Computed values

formula & space group & method & K_0 [GPa] \\
\hline
rhombohedral CdPb3Te4 & R-3m & PET-OMAD-S (machine-learned potential) & 43 \\